Simulation summary

1. glassy Cu22.5Nb22.5Ti22.5Zr22.5Co10: DFT (r2SCAN) (remark: a learned potential made the glass) vibrational entropy at 300 K 4.27 k_B per atom, zero-point energy 29.0 meV atom⁻¹
2. Si0.7Ca0.24B0.06O0.41N0.88 glass: r2SCAN+rVV10 (remark: a learned potential made the glass) vibrational entropy at 300 K 1.58 k_B per atom, zero-point energy 101 meV atom⁻¹
3. amorphous As43Se57: r2SCAN+rVV10 (remark: a learned potential made the glass) vibrational entropy at 300 K 5.03 k_B per atom, zero-point energy 26.2 meV atom⁻¹
4. amorphous Al87La13 oxide: r2SCAN+rVV10 (remark: a learned potential made the glass) vibrational entropy at 300 K 1.79 k_B per atom, zero-point energy 86.0 meV atom⁻¹
5. Sb54Te33Ge13 glass: r2SCAN+rVV10 (remark: a learned potential made the glass) vibrational entropy at 300 K 5.76 k_B per atom, zero-point energy 18.9 meV atom⁻¹
6. glassy Fe66B24Ta10: DFT (r2SCAN) (remark: a learned potential made the glass) vibrational entropy at 300 K 3.02 k_B per atom, zero-point energy 50.5 meV atom⁻¹
7. Se56S31As13 glass: r2SCAN+rVV10 (remark: a learned potential made the glass) vibrational entropy at 300 K 4.85 k_B per atom, zero-point energy 30.4 meV atom⁻¹
8. amorphous Ti40Al33Hf27 oxide: r2SCAN+rVV10 (remark: a learned potential made the glass) vibrational entropy at 300 K 2.01 k_B per atom, zero-point energy 77.9 meV atom⁻¹
9. amorphous Ge29Ga28Te26Se17: r2SCAN+rVV10 (remark: a learned potential made the glass) vibrational entropy at 300 K 4.79 k_B per atom, zero-point energy 26.3 meV atom⁻¹
10. In2O3-Ga2O3 glass (43 mol% Ga2O3, balance In2O3): r2SCAN+rVV10 (remark: a learned potential made the glass) vibrational entropy at 300 K 2.54 k_B per atom, zero-point energy 64.7 meV atom⁻¹
11. glassy W64Mo36: DFT (r2SCAN) (remark: a learned potential made the glass; some cells are partly ordered) vibrational entropy at 300 K 4.38 k_B per atom, zero-point energy 27.5 meV atom⁻¹
12. Y2O3-ZrO2-HfO2-Ta2O5 glass (molar ratio 50.4:29.5:15.5:4.7): r2SCAN+rVV10 (remark: a learned potential made the glass) vibrational entropy at 300 K 2.51 k_B per atom, zero-point energy 62.3 meV atom⁻¹